HSE06 gives yttrium selenide fluoride [P4/nmm] a unit cell volume (Z = 2) of 105.8 Å³.

rVV10 predicts that C34H24S2 [C2/c] has a unit cell volume of 2348 Å³, a number of formula units Z of 4 and a volume per atom of 9.785 Å³.

r2SCAN predicts that PtGa4 intermetallic [Im-3m] has a unit cell volume (Z = 2) of 196.1 Å³.

MACE-MPA-0 (machine-learned potential) gives ZrSi3O8 [C2] a unit cell volume of 437.6 Å³ and a number of atoms in the cell of 24.